| Crystal | Symmetry | Case | Method | Computed band gap [eV] |
|---|---|---|---|---|
| Sn3SiS4Se4 | P2/m | +0.75% (100) biaxial strain | HSE06+D3 | 1.47 |